Calculated properties

| formula | space group | functional | remark | result |
|---|---|---|---|---|
| N₁₁Si₆Sm₃ | P4bm, #100 | DFT (r2SCAN) | signs depend on the cell's orientation | second-harmonic coefficient (d31) 3.78 pm/V; second-harmonic coefficient (d33) -2.67 pm/V |
| F₆O₆Sb₄Zn₃ | I4̄3m, #217 | DFT (r2SCAN) | signs depend on the cell's orientation | second-harmonic coefficient (d14) -1.25 pm/V |
| O₁₃Si₃SrY₄ | P6₃, #173 | DFT (r2SCAN) | signs depend on the cell's orientation | second-harmonic coefficient (d31) 0.13 pm/V; second-harmonic coefficient (d33) -0.11 pm/V |
| AgBaF₆In | P312, #149 | DFT (r2SCAN) | signs depend on the cell's orientation | second-harmonic coefficient (d22) 0.28 pm/V |
| CaN₂Si | I4̄2d, #122 | DFT (r2SCAN) | signs depend on the cell's orientation | second-harmonic coefficient (d14) 5.41 pm/V |
| BaH₆IrNa | F4̄3m, #216 | DFT (r2SCAN) | signs depend on the cell's orientation | second-harmonic coefficient (d14) -6.13 pm/V |
| C₆H₁₂Cl₂GeSe₂ | Cmc2₁, #36 | DFT (r2SCAN) | signs depend on the cell's orientation | second-harmonic coefficient (d33) 1.70 pm/V; second-harmonic coefficient (d31) -1.20 pm/V; second-harmonic coefficient (d32) -0.38 pm/V |
| HfO₈Si₂Zr | I4̄m2, #119 | DFT (r2SCAN) | signs depend on the cell's orientation | second-harmonic coefficient (d31) -0.05 pm/V |
| chalcopyrite GaAlAs2 | I-42d | DFT (r2SCAN) | signs depend on the cell's orientation | second-harmonic coefficient (d14) 54.0 pm/V |
| Ba4HfTi3O12 | I4mm | DFT (r2SCAN) | signs depend on the cell's orientation | second-harmonic coefficient (d33) 5.41 pm/V; second-harmonic coefficient (d31) 5.35 pm/V |
| cristobalite-type BO₄P | - | DFT (r2SCAN) | signs depend on the cell's orientation | second-harmonic coefficient (d14) 0.87 pm/V; second-harmonic coefficient (d31) 0.07 pm/V |
| Cd₃MgSe₄ | P4̄3m, #215 | DFT (r2SCAN) | signs depend on the cell's orientation | second-harmonic coefficient (d14) 19.6 pm/V |